Simulation summary

r2SCAN+U run on VWO5 (space group Pnma, orthorhombic) finished: net magnetic moment μ = 0.00 Bohr magnetons per atom
r2SCAN+U run on CeSBr3 (space group C2/m) finished: net magnetic moment μ = 0.20 Bohr magnetons per atom
DFT (r2SCAN) run on Co3Ag4Cu (space group P2/m, monoclinic), +1.5% biaxial strain in the (001) plane finished: net magnetic moment μ = 0.72 Bohr magnetons per atom
LDA+U run on VGeO4 (space group I4_1md, tetragonal) finished: net magnetic moment μ = 0.17 Bohr magnetons per atom